At the HSEsol level, KMg16Zn15Te31I in Cm shows a density of 4.56 g/cc.
At the r2SCAN+rVV10 level, Li(CF4)3(PF6) in #2 shows a density of 2.13 g/cc, a signed distance to the hull of all other phases (positive above) of 41 meV atom⁻¹ and a cohesion energy of 4.25 eV atom⁻¹.
According to DFT-r2SCAN, MnNi2SnN in #123 has a density of 8.418 g/cc, a nearest-neighbor distance averaged over all atoms of 2.119 Å, an average bond length from Mn to its 2 closest atoms of 1.971 Å and an average bond length from Ni to its 2 closest atoms of 1.954 Å.
According to DFT-r2SCAN, Si5As2 in #12 has a density of 3.10 g/cc, a signed distance to the hull of all other phases (positive above) of 35 meV atom⁻¹ and a cohesion energy of 4.19 eV atom⁻¹.
According to DFT-r2SCAN, Rh2Sb in #62 has a density of 11.26 g/cc, a cohesion energy of 4.82 eV atom⁻¹ and a DOS(E_F) of 0.612 per eV per atom.
According to r2SCAN+rVV10, BaSrZnP2 in #36 has a density of 4.18 g/cc, a signed distance to the hull of all other phases (positive above) of 34 meV atom⁻¹ and a cohesion energy of 3.68 eV atom⁻¹.
At the DFT-r2SCAN level, RbK2P in Pm-3m shows a density of 1.985 g/cc, a nearest-neighbor distance averaged over all atoms of 3.419 Å and a cell length a of 8.668 Å.
At the DFT-r2SCAN level, Fe3Co3Rh2 in #166 shows a density of 9.20 g/cc, a signed distance to the hull of all other phases (positive above) of 84 meV atom⁻¹, a cohesion energy of 4.97 eV atom⁻¹ and a DOS(E_F) of 0.73 per eV per atom.
At the DFT-r2SCAN level, MgSnSbAs in #24 shows a density of 4.55 g/cc, a signed distance to the hull of all other phases (positive above) of 63 meV atom⁻¹ and a cohesion energy of 2.89 eV atom⁻¹.
At the r2SCAN+rVV10 level, VSeS in #166 shows a density of 4.65 g/cc.
At the DFT-r2SCAN level, molybdenum (Mo) in #229 shows a density of 10.19 g/cc, a nearest-neighbor distance averaged over all atoms of 2.729 Å, a cell length a of 3.151 Å and an average bond length from Mo to its 8 closest atoms of 2.729 Å. In the lab, Mo (Im-3m) shows a density of 10220 kg/m³, or 10.22 g/cm³ (>99% pure) and a = 3.147 Å (powder, 298 K, X-ray diffraction).
According to DFT-r2SCAN, TiZnRhGa in #119 has a density of 8.343 g/cc, a nearest-neighbor distance averaged over all atoms of 2.645 Å, a cell length a of 4.389 Å, a c-axis lattice parameter of 5.909 Å and a ⟨d⟩ from the Zn site to its 12 NNs of 2.773 Å.